DFT results

According to DFT-r2SCAN, Rb4(O2)3 in P1 (remark: may be too low, without LO-TO splitting) has an ω_max of 1085 1/cm.